DFT results

trigonal Pd6BP in P-31c / r2SCAN / EFG tensor eigenvalue V_zz for B 0.16 ×10²¹ V/m² / EFG asymmetry parameter η at the B site 0.00 / magnitude of e²qQ/h at the B site 0.157 MHz / highest NQR transition frequency for B 0.078 MHz / EFG tensor eigenvalue V_zz for P 1.27 ×10²¹ V/m² / EFG asymmetry parameter η at the P site 0.00
monoclinic C8H5NO in P2_1/c / r2SCAN+rVV10 / average volume of carbon atoms by Bader partitioning 9.9 Å³ / average volume of hydrogen atoms by Bader partitioning 5.8 Å³ / average volume of oxygen atoms by Bader partitioning 17.5 Å³ / average volume of nitrogen atoms by Bader partitioning 21.2 Å³
K2ThSeS2 in C2/m, Th vacancy / r2SCAN+rVV10 with HSE06 band edges (remark: further charges may be stable) / emission FWHM at 300 K for electron capture in charge state -3 0.46 eV
orthorhombic strontium cadmium arsenide (Sr2CdAs2) in Cmc2_1 / r2SCAN+rVV10 / lattice vibrational free energy at 50 K 22 meV atom⁻¹ / lattice vibrational free energy at 100 K 16 meV atom⁻¹ / lattice vibrational free energy at 200 K -10 meV atom⁻¹ / lattice vibrational free energy at 298 K -47 meV atom⁻¹ / lattice vibrational free energy at 600 K -204 meV atom⁻¹ / lattice vibrational free energy at 1000 K -473 meV atom⁻¹
BaSrTi2O6(110) (I4mm) [perovskite (100)] covered by InVO4(011) (Cmcm) / r2SCAN+rVV10 / work per unit area to separate the interface into two free surfaces 1.28 J/m2 / shortest distance across the interface 1.95 Å / interface dipole 0.616 eV
tetragonal Ba-Pd-In compound BaPdIn5 in P4/mmm / r2SCAN / ε″ (interband, 3 eV) 8.0 / ε″ (interband, 5 eV) 4.2
Ce3Th2PaN6 in C2/m / HSE06 / computed E_gap 0.0 eV
amorphous Si33Ge32Te35 / r2SCAN+rVV10 (remark: a learned potential made the glass) / harmonic lattice specific heat C_V at 100 K 0.195 J g⁻¹ K⁻¹ / harmonic lattice specific heat C_V at 150 K 0.241 J g⁻¹ K⁻¹ / harmonic lattice specific heat C_V at 200 K 0.268 J g⁻¹ K⁻¹ / harmonic lattice specific heat C_V at 250 K 0.285 J g⁻¹ K⁻¹ / harmonic lattice specific heat C_V at 300 K 0.295 J g⁻¹ K⁻¹ / harmonic lattice specific heat C_V at 400 K 0.306 J g⁻¹ K⁻¹
SrYAgTe2Se in Cmcm / HSE06 + spin-orbit coupling / intrinsic electron or hole concentration at 900 K 1e+16 cm⁻³
rhombohedral gadolinium orthoaluminate (GdAlO3) in R-3c, neutral Gd-on-Al antisite, 40-atom cell / PBEsol / average outward displacement of the defect's nearest neighbors 0.227 Å / largest displacement magnitude among host-lattice atoms 0.311 Å
monoclinic silver cadmium aluminum telluride (AgCdAlTe3) in Cm / r2SCAN + spin-orbit coupling (remark: The undoped crystal's own electrons and holes change the coefficient by 10 μV/K or more up to 10¹⁸ per cm³ at 900 K, and the second set's often at heavier doping and lower temperature too. Those values hang on the gap, and on giving electrons and holes the same relaxation time. r2SCAN usually makes a gap too narrow. HSE06 gives these bands a gap of 1.22 eV) / intrinsic S at 600 K -377 μV/K / intrinsic S at 900 K -250 μV/K
type-I clathrate elemental silicon in Pm-3n / r2SCAN / bulk modulus K 82 GPa; vs expt.: Si (Fd-3m): bulk modulus = 98 GPa (isothermal)
monoclinic barium lanthanum aluminum sulfide (BaLaAlS4) in P2_1/m / r2SCAN+rVV10 / splitting of the top two valence bands 0.29 eV
tetragonal Ca-Rh-Au compound Ca5RhAu4 in P4/mmm / r2SCAN / reflectivity (450 nm) 47 % / reflectivity (550 nm) 54 % / reflectivity (633 nm) 64 % / reflectivity (650 nm) 66 %
P-6m2 InSe(0001) on P4mm BaTiO3(100), fit 2 / r2SCAN+rVV10 with HSE06 band edges / valence band offset of the film with respect to the substrate 1.70 eV / conduction band offset of the film with respect to the substrate -0.486 eV
tetragonal beryllium hafnium fluoride (Be2HfF8) in P-4n2 / r2SCAN / volumetric mass density 4.32 g/cm³ / decomposition energy ΔE_d (compound minus competing phases) 55 meV atom⁻¹ / energy of cohesion 5.62 eV/atom